Task: estimate the r2SCAN+rVV10 result for GdTeBr [Pnma].
Answer: unit cell volume (12 atoms) 386.3 Å³ and volume per atom 32.19 Å³

Q: What does DFT-r2SCAN give for ScIn6GaN8 [P3m1, No. 156]?
A: The unit cell volume is 238.7 Å³ and the number of formula units Z is 1.

Task: estimate the mBEEF result for hexagonal Ni2In.
Answer: unit cell volume 81.44 Å³ and number of formula units Z 2

Q: What does DFT-PBE give for half-Heusler LiZnAs?
A: The unit cell volume (12 atoms) is 212.8 Å³.

Q: What does DFT-PBE give for Ga5AlN6 [P3m1, No. 156]?
A: The volume of the conventional unit cell (Z = 1) is 140.3 Å³.

Task: estimate the DFT-PBE result for ordered Ta0.4Nb0.6C [R-3m, No. 166].
Answer: unit cell volume (hexagonal axes, 30 atoms) 337.5 Å³

Task: estimate the DFT-r2SCAN result for Sr3InAs3 [Cmce, No. 64].
Answer: cell volume 1718 Å³ and number of atoms in the cell 56

Q: What does DFT-PBEsol give for CoCu3 [R-3m, No. 166]?
A: The volume of the conventional unit cell (hexagonal axes) is 132.9 Å³, the number of formula units Z is 3 and the volume per atom is 11.08 Å³.

Q: What does r2SCAN+rVV10 give for YSc2Ge6SbTe12 [C2/m, No. 12]?
A: The unit cell volume (44 atoms) is 1309 Å³ and the volume per atom is 29.76 Å³.

Task: estimate the TPSS result for Ti3Zn [Pm-3m].
Answer: unit-cell volume 62.55 Å³ and number of formula units Z 1

Q: What does HSE06+D3 give for Sr3Cr2O8 [R-3m, No. 166]?
A: The unit-cell volume (hexagonal axes, Z = 3) is 524.2 Å³.

Task: estimate the DFT-PBEsol result for Al2GaBNP3 [Amm2, No. 38].
Answer: volume of the conventional unit cell 248.5 Å³ and number of formula units Z 2

Q: What does DFT (LDA) give for ordered Sc0.75Al0.25N [Pm-3m, No. 221]?
A: The cell volume (8 atoms) is 82.50 Å³.

Task: estimate the MACE-MPA-0 (machine-learned potential) result for Sm2CN2O2 [P-3m1, No. 164].
Answer: volume of the conventional unit cell (7 atoms) 105.9 Å³ and volume per atom 15.14 Å³

Q: What does DFT (LDA) give for Ca4MgTe2S3 [Imm2, No. 44]?
A: The cell volume V is 488.2 Å³ and the number of atoms in the cell is 20.

Q: What does WC give for TaC [F-43m]?
A: The cell volume is 110.5 Å³ and the number of atoms in the cell is 8.

Q: What does r2SCAN+rVV10 give for CdBr2 [I-42d]?
A: The unit cell volume (12 atoms) is 390.7 Å³.

Q: What does MACE-MPA-0 (machine-learned potential) give for Fe2Ir3RhPt3 [Cm] (remark: not the ground state)?
A: The unit-cell volume (Z = 2) is 258.7 Å³.

Task: estimate the DFT-PBE result for rhombohedral double perovskite Ba2BiSbO6.
Answer: unit cell volume (hexagonal axes) 484.8 Å³ and number of atoms in the cell 30

Task: estimate the r2SCAN+rVV10 result for LiAsSe2 [Cc].
Answer: volume of the conventional unit cell (Z = 4) 350.9 Å³

Task: estimate the DFT-r2SCAN result for Pd8AuSi2 [Immm, No. 71].
Answer: unit-cell volume 327.4 Å³, number of atoms in the cell 22 and volume per atom 14.88 Å³

Task: estimate the MACE-MPA-0 (machine-learned potential) result for PbBeS2 [P3m1, No. 156] (remark: doubtful: it relaxed to a cell whose proportions differ from the given one's by over 8%).
Answer: volume of the conventional unit cell (4 atoms) 90.40 Å³ and volume per atom 22.60 Å³

Q: What does DFT-PBEsol give for Ge7C [Pmm2, No. 25]?
A: The cell volume V (Z = 1) is 158.2 Å³.

Task: estimate the r2SCAN+rVV10 result for ScBr2Cl [C2/m, No. 12].
Answer: unit cell volume 464.6 Å³ and number of atoms in the cell 16